Calculated properties

## hexagonal rubidium potassium arsenide (Rb$_2$KAs) in P6$_3$/mmc
DFT (PBEsol) results
density of states within about 0.2 eV of the Fermi level: 0.587 states/eV per atom

## trigonal lithium cerium bromide (Li$_2$CeBr$_6$) in P$\bar{3}$1c
r2SCAN+rVV10 results
electron density of states mass: 45 m_e
effective density of conduction states at 300 K: 7.7e+21 per cm³
distance to the next conduction band: 0.00 eV
hole mass: 3.8 m_e
hole density of states mass: 6.9 m_e
effective density of valence states at 300 K: 4.5e+20 per cm³

## monoclinic Cs-Ga-Al-Bi compound Cs$_4$GaAlBi$_4$ in P2$_1$/m
DFT (r2SCAN) results
electronic permittivity by r2SCAN: 7.48

## monoclinic VP$_4$O$_{12}$ in P2$_1$
r2SCAN+U shifted to the HSE06 gap results
onset of direct absorption at 1 per μm: 3.78 eV
calculated onset above band gap: 0.70 eV
onset of direct absorption at 10 per μm: 3.86 eV
direct absorption at 589 nm: 0.00 per μm
efficiency of an ideal solar cell 0.5 μm thick by direct absorption: 0.9 %

## RbAuSiS3 in C2/m
r2SCAN+rVV10 results
energy above hull: 15 meV/atom
cohesive energy: 4.00 eV/atom
density: 4.19 g/cm³
formation energy with spin-orbit coupling: -0.879 eV/atom

## monoclinic lithium titanium oxide (LiTi$_2$O$_4$) in C2/m
r2SCAN+U results
electron density of states mass: 8.1 m_e
effective density of conduction states at 300 K: 5.7e+20 per cm³
distance to the next conduction band of its spin: 0.01 eV
hole mass: 1.9 m_e
hole density of states mass: 5.2 m_e
effective density of valence states at 300 K: 3e+20 per cm³

## Ti2Zn5Al in Pbam
DFT (r2SCAN) results
field gradient Vzz (Ti): 0.28 ×10²¹ V/m²
field gradient's asymmetry (Ti): 0.21
quadrupole coupling size (Ti): 1.65 MHz
highest NQR line (Ti): 0.351 MHz
field gradient Vzz (Al): 2.85 ×10²¹ V/m²
field gradient's asymmetry (Al): 0.01

## cubic sodium lithium selenide (NaLiSe) in F$\bar{4}$3m
TASK results
remark: doubtful
hole mass (harmonic mean over directions): 0.995 m_e

## tetragonal Ti$_2$Ni$_2$Pt$_2$ZnAl in P$\bar{4}$m2
DFT (r2SCAN) results
elastic constant (C11): 284 GPa
elastic constant (C12): 105 GPa
elastic constant (C13): 186 GPa
elastic constant (C33): 201 GPa
elastic constant (C44): 86.4 GPa
elastic constant (C66): 7.5 GPa

## monoclinic Y$_6$Ge$_2$Se$_3$S in C2/m
DFT (r2SCAN) results
volume: 24.2 Å³/atom

## monoclinic lanthanum silver oxide (La$_3$AgO$_6$) in P2/m, Hf replacing La (Hf$_\text{La}$), 2n site at (0.39, 0.5, 0.23)
r2SCAN with HSE06 band edges results
remark: further charges may be stable
unpaired electrons (charge +1): 0.00
unpaired electrons (charge 0): 1

## KSn3Cl7 in C2/m
r2SCAN+rVV10 results
electron density of states mass: 1.0 m_e
effective density of conduction states at 300 K: 2.6e+19 per cm³
distance to the next conduction band: 0.70 eV
hole mass: 1.5 m_e
hole density of states mass: 2.5 m_e
effective density of valence states at 300 K: 1e+20 per cm³

## rhombohedral Mo$_3$Se$_3$I in R$\bar{3}$
Boltzmann equation in r2SCAN+rVV10 results
share of the lattice thermal conductivity that is tunnelling between modes at 300 K by the Boltzmann equation in r2SCAN: 2.55 %
mean width of the phonons, as a share of their frequency, at 300 K by the Boltzmann equation in r2SCAN: 1.31 %

## monoclinic AgBi$_2$SbTe$_4$ in P2/m
r2SCAN+rVV10 results
electrons per atom (filled shells, Te 5p): 4.3
band centre from the Fermi level (filled shells, Te 5p): -3.42 eV

## orthorhombic Re-Ir compound ReIr$_5$ in Cmmm
DFT (LDA) results
density of states within about 0.2 eV of the Fermi level: 0.782 states/eV per atom

## tetragonal magnesium beryllium tin phosphide (MgBeSn$_2$P$_4$) in I$\bar{4}$
r2SCAN with spin–orbit coupling results
undoped Seebeck coefficient (900 K): -84 μV/K